1. cubic ZnS: r2SCAN (remark: signs depend on the cell's orientation) piezoelectric modulus d14 2.5 pC/N; vs experiment: piezoelectric coefficient d14 -3.2 pC/N (zincblende)